DFT results

Crystal	Symmetry	Theory	Remark	Unit cell volume (hexagonal axes, 42 atoms) [Å³]
rhombohedral Mg2Ti3GaO8	R-3m, No. 166	DFT (PBEsol)	doubtful	451.1